crystal & space group & system & lab value & theory & remark & result \\
\hline
Ti$_2$CN & #123 & dilute Cu impurity & - & DFT-r2SCAN & it replaces C & dissolution energy at saturation 2.97 eV; volume change 8.8 Å³ per solute atom \\
Hf$_2$SnSb$_3$ & #115 & - & - & DFT-r2SCAN & - & N(E$_F$) including spin-orbit coupling 0.30 per eV per atom \\
KLiMg$_2$Sb$_2$(0001) & #164 & - & - & DFT-r2SCAN & - & surface ionisation energy 2.09 eV \\
Nb$_7$Ru$_6$B$_8$ & #175 & - & - & DFT-r2SCAN & - & ρλ figure of merit along the worst transport axis 43.0 ×10⁻¹⁶ Ω m² \\
Zn4S3Se & P-4m2 & at 8 GPa & - & CHGNet 0.3.0 (machine-learned potential) & - & wavenumber of the lowest-lying optical phonon at the Brillouin zone centre (negative if imaginary) 55.53 cm^-1 \\
wurtz-stannite AgCd$_2$GaS$_4$ & - & conduction electrons & - & HSE06 + spin-orbit coupling & - & Seebeck coefficient at 600 K and a carrier concentration of 1e+18 cm⁻³ -368 uV/K; Seebeck coefficient at 600 K and a carrier concentration of 1e+19 cm⁻³ -182 uV/K; Seebeck coefficient at 600 K and a carrier concentration of 1e+20 cm⁻³ -57 uV/K \\
ordered Sb$_2$Se$_{0.75}$S$_{2.25}$ & #2 & - & - & r2SCAN+rVV10 & - & C24 0.1 GPa; C25 0.0 GPa; C26 0.0 GPa; C34 0.3 GPa; C35 0.1 GPa; C36 0.0 GPa \\
Mn$_2$Co$_3$Zn$_3$ & #47 & - & - & DFT-r2SCAN & - & average Bader volume per Mn atom 11.4 Å^3; average Bader volume per Co atom 12.8 Å^3; average Bader volume per Zn atom 12.7 Å^3 \\
V$_2$CoNi$_2$Si$_4$ & #156 & - & - & vdW-DF-cx & - & E$_{form}$ -0.22 eV/atom \\
PaIr$_3$(110) deposited on Cu$_2$GeSe$_3$(010) & - & - & - & r2SCAN+rVV10 & - & shortest distance across the interface 2.39 Å; dipole-induced potential shift at the interface -0.195 eV \\
osmium sesquisilicide & #60 & - & density 11.15 g/cm³ (orthorhombic, X-ray density), formation enthalpy -49.5 kcal/mol (298 K) & DFT-r2SCAN & - & E$_{hull}$ 0.0 meV atom⁻¹; energy of cohesion 6.50 eV/atom; mass density 11.01 g/cm³; DFT+SOC formation energy -0.420 eV/atom \\
Ag$_2$ZnP$_2$S$_6$ & #15 & - & - & r2SCAN+rVV10 & - & minimum P–S interatomic distance 2.01 Å; minimum Zn–S interatomic distance 2.39 Å; minimum Ag–S interatomic distance 2.47 Å \\
half-Heusler NbIrGe & F-43m & - & - & DFT-PBEsol & doubtful & average ε$_∞$ 21.32; n$_∞$ (orientational average) 4.617 \\
Cu$_2$Sn$_3$ & - & (0001) slab, roughly 13 Å in thickness, outermost Sn sites occupied by In & - & DFT-HSE06 & doubtful & density of states within about 0.2 eV of the Fermi energy 0.354 states/eV per atom \\
Ca$_6$Si$_2$O & #14 & - & - & DFT-r2SCAN & - & C46 0.5 GPa \\
Ca$_3$ErTi$_4$O$_{12}$ & #6 & - & - & r2SCAN+U & - & minimum Ti–O interatomic distance 1.95 Å; minimum Er–O interatomic distance 2.24 Å; minimum Ca–O interatomic distance 2.32 Å \\
Cs$_2$NaVI$_6$ & #164 & - & - & DFT-r2SCAN & - & largest atomic spin magnetic moment 2.048 μ_B \\
Sr$_2$P$_2$S$_6$ & #14 & As$_{\mathrm{S}}$ defect, lattice site 4e (0.28, 0.69, 0.96), growth environment where the defect forms most readily & - & r2SCAN with HSE06 band edges & - & formation energy ΔE$_f$ with the Fermi level at the center of the bandgap 1.37 eV \\
HfVIr & #63 & spin-orbit: if heavy & - & the Boltzmann equation for a metal (r2SCAN, scaled by Ziman's formula, with PBEsol's spin-orbit correction) & - & phonon-limited resistivity at 77 K from the Ziman formula (r2SCAN, including any spin-orbit correction) 15.33 μΩ-cm \\
UAuGa & P63/mmc & - & - & SevenNet-0 (machine-learned potential) & - & E$_{form}$ -0.34 eV/atom \\
Ga2O3 & - & neutral O vacancy (on the site with bonds of Ga 1.87, Ga 2.01, Ga 2.08, Ga 2.08 Å), β-phase, charge 0 & - & RPA+ on HSE06's orbitals & this method missed its lab check & formation energy referenced to half an isolated O$_2$ molecule 5.40 eV \\
CsTcBr$_6$ & #12 & - & - & r2SCAN+rVV10 & - & density of states at the Fermi level 0.54 per eV per atom \\
kuznetsovite (Hg$_3$(AsO$_4$)Cl) & - & - & - & DFT-r2SCAN & - & number of electrons in occupied 5d states per Hg atom 9.9; VBM-referenced center of mass of the occupied Hg 5d partial DOS -5.29 eV; number of electrons in occupied 4s states per As atom 0.5; VBM-referenced center of mass of the occupied As 4s partial DOS -8.77 eV; number of electrons in occupied 4p states per As atom 1.2; VBM-referenced center of mass of the occupied As 4p partial DOS -4.77 eV \\
beta-SrGe(PO$_4$)$_2$ & - & conduction electrons & - & r2SCAN + spin-orbit coupling & - & peak τ-scaled power factor σS²/τ at room temperature under the constraint abs(S) ≥ 100 μV K⁻¹ 3.5 ×10¹⁰ W/(m K² s); peak τ-scaled power factor σS²/τ at 600 K under the constraint abs(S) ≥ 100 μV K⁻¹ 20 ×10¹⁰ W/(m K² s) \\
silicon carbide & #156 & - & SiC (hexagonal, P63mc): band gap 3.26 eV & revTPSS & - & calculated band gap 1.60 eV \\
Cs$_2$Pd$_3$Te$_4$ & #69 & H$_{\mathrm{i}}$ defect & - & r2SCAN+rVV10, against HSE06's band edges & - & donor ionization energy ΔE$_D$ from the conduction band edge 0.53 eV; min(E$_T$ − E$_V$, E$_C$ − E$_T$) for the deepest defect level 0.53 eV; formation energy of H_i⁺ at the VBM 1.11 eV \\
CdGaSbS & #160 & - & - & r2SCAN + spin-orbit coupling & The undoped crystal's own electrons and holes change the coefficient by 10 μV/K or more up to 10¹⁸ per cm³ at 600 K and up to 10¹⁹ at 900 K, and the second set's often at heavier doping and lower temperature too. Those values hang on the gap, and on giving electrons and holes the same relaxation time. r2SCAN usually makes a gap too narrow. HSE06 gives these bands a gap of 0.68 eV & intrinsic Seebeck coefficient at room temperature with DOS scattering -419 uV/K; intrinsic Seebeck coefficient at 600 K with DOS scattering -255 uV/K; intrinsic Seebeck coefficient at 900 K with DOS scattering -194 uV/K \\
SrAu(SeO$_3$)$_2$ & #15 & - & - & DFT-r2SCAN & - & E$_{hull}$ 89 meV atom⁻¹; energy of cohesion 3.97 eV/atom; mass density 5.39 g/cm³; DFT+SOC formation energy -1.234 eV/atom \\
BaEr2CoO5 & Immm & - & - & DFT-r2SCAN & - & mean local plus induced spin moment per Co atom 2.9 μ_B \\
BaRh4B4 & P42/n & - & - & DFT-r2SCAN & - & unscreened intraband plasma energy 2.96 eV; minimum unscreened plasma energy over polarizations 2.02 eV; lowest plasmon excitation energy 18.77 eV; solar energy absorption of an opaque layer 48 %; T$_{vis}$ of a 10 nm film 24 %; spectral width of the indefinite-permittivity range 0.00 eV \\
MgMn(CO$_3$)$_2$ & #148 & at a temperature of 300 K & - & r2SCAN+U & - & phonon frequency below which 50% of the heat is carried 106 cm^-1; phonon frequency below which 90% of the heat is carried 244 cm^-1 \\
rocksalt cadmium oxide & - & Nd$_{\mathrm{Cd}}$ defect, in the growth environment that most promotes this defect & - & r2SCAN with HSE06 band edges & further charges may be stable; Its formation energy is below zero at every Fermi level, so either the crystal takes up this defect in bulk, or a competing phase that would limit it isn't listed & defect formation energy at the valence band maximum (q = +1) -1.75 eV \\